Calculated properties

DFT-r2SCAN gives ErMn4Al8 (I4/mmm) a ΔEf of -0.37 eV per atom. DFT-r2SCAN predicts that Pd6Au2Bi (C2/m) has a ΔEf of -0.13 eV per atom. r2SCAN+rVV10 gives triclinic C₂₉H₃₃BNO₂P (P1) a linear pressure coefficient of Eg of -112 meV/GPa, a computed V(dE_g/dV) of 1.21 eV, a computed rate of change of the minimum vertical gap with the natural logarithm of volume of 0.87 eV and a bulk modulus B of 10.8 GPa. DFT-r2SCAN predicts that cubic O12 Sr4 Ti3 Zn1 (Im3̄m) has a bare intraband plasma frequency ħω_p of 2.29 eV, a lowest plasmon excitation energy of 1.56 eV, a transparency bandwidth above the plasmon resonance of 0.00 eV, a fraction of incident sunlight absorbed by an opaque specimen of 74 %, a light transmittance τv of a 10 nm layer of 96 % and an absorptive part ε2 of the interband dielectric function averaged from 800 to 2500 nm of 4.6.